DFT results

Task: estimate the r2SCAN+U+rVV10 result for K6V3Cl14 (P3).
Answer: electron mass (in the ab plane) 14 m_e and electron mass (along c) 1.3 m_e